Calculated properties

Bi2OS2 (No. 129) | the RPA on parting layers (on PBEsol's orbitals, with r2SCAN+D4's spacing and relaxation) | ACFDT-RPA exfoliation energy E_exf: 33.6 meV Å⁻²